{"formula": "WS2", "sg": "No. 187", "case": "S on the W site (S_{W}), Wyckoff site 2h, x = 1/3, y = 2/3, z = 0.32", "xc": "hybrid DFT (HSE06)", "remark": "further charges may be stable", "charge-state transition level (0/-) referenced to the VBM [eV]": 1.02, "charge-state transition level (0/-) under the CBM [eV]": 0.66}
{"formula": "2H-WSe2", "sg": "No. 194", "case": "Se on the W site (Se_{W})", "xc": "hybrid DFT (HSE06)", "charge-state transition level (0/-) referenced to the VBM [eV]": 0.89, "charge-state transition level (0/-) under the CBM [eV]": 0.63}
{"formula": "rutile GeO2", "case": "As-As pair (As_{Ge}–As_{Ge})", "xc": "hybrid DFT (HSE06)", "remark": "at or just beyond a band edge in HSE06", "charge-state transition level (0/2-) referenced to the VBM [eV]": 4.07, "charge-state transition level (0/2-) under the CBM [eV]": -0.33}
{"formula": "SiSe2", "sg": "No. 122", "case": "F replacing Se (F_{Se})", "xc": "DD-RSH-CAM", "charge-state transition level (+/0) referenced to the VBM [eV]": 1.76, "charge-state transition level (+/0) under the CBM [eV]": 1.93, "charge-state transition level (0/-) referenced to the VBM [eV]": 2.28, "charge-state transition level (0/-) under the CBM [eV]": 1.41}
{"formula": "La2S3", "sg": "No. 62", "case": "H interstitial (H_{i})", "xc": "r²SCAN+rVV10 with HSE06 band edges", "charge-state transition level (+/-) referenced to the VBM [eV]": 1.37, "charge-state transition level (+/-) under the CBM [eV]": 0.35}
{"formula": "ordered W0.5Mo0.5S2", "sg": "No. 164", "case": "Yb replacing W (Yb_{W})", "xc": "r²SCAN+rVV10 with HSE06 band edges", "remark": "further charges may be stable", "charge-state transition level (0/-) referenced to the VBM [eV]": 0.30, "charge-state transition level (0/-) under the CBM [eV]": 1.05, "charge-state transition level (-/2-) referenced to the VBM [eV]": 0.83, "charge-state transition level (-/2-) under the CBM [eV]": 0.51}
{"formula": "Mg2ZnTe3", "sg": "No. 9", "case": "H interstitial (H_{i})", "xc": "r²SCAN+rVV10 with HSE06 band edges", "charge-state transition level (+/-) referenced to the VBM [eV]": 1.19, "charge-state transition level (+/-) under the CBM [eV]": 1.74}
{"formula": "Zn3BeTe4", "sg": "No. 215", "case": "Li replacing Be (Li_{Be})", "xc": "DD-RSH-CAM", "charge-state transition level (0/-) referenced to the VBM [eV]": 0.10, "charge-state transition level (0/-) under the CBM [eV]": 3.06}
{"formula": "Ca3SbBO3", "sg": "No. 194", "case": "F replacing O (F_{O})", "xc": "hybrid DFT (HSE06)", "charge-state transition level (+/-) referenced to the VBM [eV]": 2.56, "charge-state transition level (+/-) under the CBM [eV]": 0.34}
{"formula": "α-quartz SiO2", "case": "F-Mg pair (F_{i}–Mg_{Si})", "xc": "PBE0", "remark": "Mg_Si–F_i(+2) can rearrange into a lower defect; the host may rearrange around Mg_Si–F_i(+2); Mg_Si–F_i(+1) can rearrange into a lower defect; the host may rearrange around Mg_Si–F_i(+1); Mg_Si–F_i can rearrange into a lower defect", "charge-state transition level (2+/+) referenced to the VBM [eV]": 0.88}
{"formula": "diamond-cubic Ge", "sg": "Fd-3m", "case": "S on Ge's site next to Sb on Ge's site", "xc": "hybrid DFT (HSE06)", "remark": "at or just beyond a band edge in HSE06", "charge-state transition level (+/-) referenced to the VBM [eV]": 0.75, "charge-state transition level (+/-) under the CBM [eV]": 0.00}
{"formula": "MgTa2O6", "sg": "Pbcn", "case": "interstitial H", "xc": "r²SCAN with HSE06 band edges", "charge-state transition level (+/0) referenced to the VBM [eV]": 4.59, "charge-state transition level (+/0) under the CBM [eV]": 1.17}
{"formula": "Ba2AgSi3", "sg": "No. 70", "case": "H interstitial (H_{i})", "xc": "r²SCAN with HSE06 band edges", "charge-state transition level (+/0) referenced to the VBM [eV]": 0.16, "charge-state transition level (+/0) under the CBM [eV]": 0.01}
{"formula": "amorphous WO3", "case": "P on W's site, mean over sites", "xc": "hybrid DFT (HSE06)", "remark": "this method failed its lab check; a learned potential made the glass; the carrier often lies away from the defect", "charge-state transition level (-/2-) referenced to the VBM [eV]": 3.44, "charge-state transition level (-/2-) under the CBM [eV]": 0.33}
{"formula": "AgPO3", "sg": "No. 14", "case": "Ca replacing Ag (Ca_{Ag})", "xc": "r²SCAN with HSE06 band edges", "charge-state transition level (+/-) referenced to the VBM [eV]": 2.84, "charge-state transition level (+/-) under the CBM [eV]": 0.98}
{"formula": "CaCdSn2Se4", "sg": "P2/m", "case": "Sb on Sn's site, site 1g at 0.5 0 0.5", "xc": "hybrid DFT (HSE06)", "charge-state transition level (+/0) referenced to the VBM [eV]": 0.27, "charge-state transition level (+/0) under the CBM [eV]": 0.00}
{"formula": "CuAlTeS", "sg": "No. 9", "case": "Ni replacing Cu (Ni_{Cu})", "xc": "r²SCAN with HSE06 band edges", "charge-state transition level (+/0) referenced to the VBM [eV]": 0.62, "charge-state transition level (+/0) under the CBM [eV]": 1.86, "charge-state transition level (0/-) referenced to the VBM [eV]": 1.72, "charge-state transition level (0/-) under the CBM [eV]": 0.76}
{"formula": "Si2(CN2)N2", "sg": "No. 41", "case": "H interstitial (H_{i})", "xc": "r²SCAN with HSE06 band edges", "charge-state transition level (+/-) referenced to the VBM [eV]": 2.77, "charge-state transition level (+/-) under the CBM [eV]": 3.01}
{"formula": "Cd3BeTe4", "sg": "I-42m", "case": "Cd vacancy, site 2a at 0 0 0", "xc": "r²SCAN+rVV10 with HSE06 band edges", "charge-state transition level (-/2-) referenced to the VBM [eV]": 0.66, "charge-state transition level (-/2-) under the CBM [eV]": 1.41}
{"formula": "Ba2ZnSi2O7", "sg": "No. 15", "case": "Al replacing Zn (Al_{Zn})", "xc": "r²SCAN with HSE06 band edges", "remark": "further charges may be stable", "charge-state transition level (+/-) referenced to the VBM [eV]": 5.64, "charge-state transition level (+/-) under the CBM [eV]": 0.27}
{"formula": "SrIn2O4", "sg": "No. 62", "case": "missing O atom (v_{O}), on the 4c site with fractional coordinates (0.48, 0.25, 0.28)", "xc": "DD-RSH-CAM", "remark": "further charges may be stable", "charge-state transition level (2+/+) referenced to the VBM [eV]": 3.36, "charge-state transition level (2+/+) under the CBM [eV]": 1.24, "charge-state transition level (+/0) referenced to the VBM [eV]": 3.59, "charge-state transition level (+/0) under the CBM [eV]": 1.00}
{"formula": "ordered GaAs0.875P0.125", "sg": "No. 216", "case": "H interstitial (H_{i})", "xc": "DD-RSH-CAM", "charge-state transition level (+/-) referenced to the VBM [eV]": 1.04, "charge-state transition level (+/-) under the CBM [eV]": 0.58}
{"formula": "Rb3Sb2Br9", "sg": "No. 14", "case": "missing Br atom (v_{Br}), crystallographic site 4e, x/a = 0.18, y/b = 0.7, z/c = 0.61", "xc": "r²SCAN+rVV10 with HSE06 band edges", "charge-state transition level (+/0) referenced to the VBM [eV]": 1.37, "charge-state transition level (+/0) under the CBM [eV]": 1.39, "charge-state transition level (0/-) referenced to the VBM [eV]": 2.04, "charge-state transition level (0/-) under the CBM [eV]": 0.71}
{"formula": "h-BN", "sg": "P63/mmc", "case": "Mg on B's site next to Mg on B's site", "xc": "hybrid DFT (HSE06)", "remark": "Mg_B–Mg_B(+2) can rearrange into a lower defect; the host may rearrange around Mg_B–Mg_B(+2); the host may rearrange around Mg_B–Mg_B(+1); Mg_B–Mg_B can rearrange into a lower defect", "charge-state transition level (2+/+) referenced to the VBM [eV]": 0.03, "charge-state transition level (2+/+) under the CBM [eV]": 5.52}
{"formula": "As2Se3", "sg": "No. 2", "case": "missing As atom (v_{As}), site multiplicity 2, Wyckoff letter i, coordinates 0.06, 0.13, 0.16", "xc": "hybrid DFT (HSE06)", "remark": "further charges may be stable; From another starting structure this defect rearranged the whole cell, so a lower form exists, its energies are upper limits, and its levels may be wrong", "charge-state transition level (+/-) referenced to the VBM [eV]": 0.66, "charge-state transition level (+/-) under the CBM [eV]": 1.24, "charge-state transition level (-/3-) referenced to the VBM [eV]": 1.86, "charge-state transition level (-/3-) under the CBM [eV]": 0.04}
{"formula": "AgAlP2S6", "sg": "No. 43", "case": "As replacing S (As_{S}), Wyckoff 16b, (x, y, z) = (0.01, 0.28, 0.84)", "xc": "r²SCAN with HSE06 band edges", "charge-state transition level (0/-) referenced to the VBM [eV]": 1.56, "charge-state transition level (0/-) under the CBM [eV]": 1.60}
{"formula": "SrSc2F8", "sg": "No. 12", "case": "Sc on the Sr site (Sc_{Sr})", "xc": "r²SCAN with HSE06 band edges", "remark": "further charges may be stable", "charge-state transition level (+/0) referenced to the VBM [eV]": 6.73, "charge-state transition level (+/0) under the CBM [eV]": 1.37}
{"formula": "BiScO3", "sg": "No. 161", "case": "H interstitial (H_{i})", "xc": "DD-RSH-CAM", "charge-state transition level (+/-) referenced to the VBM [eV]": 3.90, "charge-state transition level (+/-) under the CBM [eV]": 0.97}
{"formula": "CsLiHgTe2", "sg": "No. 119", "case": "Mg replacing Li (Mg_{Li})", "xc": "hybrid DFT (HSE06)", "charge-state transition level (+/0) referenced to the VBM [eV]": 1.49, "charge-state transition level (+/0) under the CBM [eV]": 0.01}
{"formula": "amorphous HfSiO4", "case": "Te on Hf's site, mean over sites", "xc": "hybrid DFT (HSE06)", "remark": "this method failed its lab check; a learned potential made the glass", "charge-state transition level (2+/0) referenced to the VBM [eV]": 1.12, "charge-state transition level (2+/0) under the CBM [eV]": 4.82}
{"formula": "Al5C3N", "sg": "No. 194", "case": "Si replacing N (Si_{N})", "xc": "r²SCAN with HSE06 band edges", "charge-state transition level (3+/2+) referenced to the VBM [eV]": 0.84, "charge-state transition level (3+/2+) under the CBM [eV]": 1.48, "charge-state transition level (2+/+) referenced to the VBM [eV]": 0.95, "charge-state transition level (2+/+) under the CBM [eV]": 1.37}
{"formula": "monoclinic ZrO2", "case": "N-N pair (N_{O}–N_{O})", "xc": "DFT (r2SCAN)", "remark": "N_O–N_O(+6) may not be converged", "charge-state transition level (6+/4+) referenced to the VBM [eV]": -0.24}